Simulation summary

C12H14N4NiO6 (P-1)
functional: r2SCAN+rVV10
bulk modulus: 19 GPa

PtCo4Pd (P3m1)
functional: EAM (force field)
bulk modulus: 203 GPa

Sc3RhC4 (Immm)
functional: DFT (r2SCAN)
bulk modulus: 190 GPa

AuScO2 (R-3m)
functional: DFT (PBEsol)
bulk modulus: 150 GPa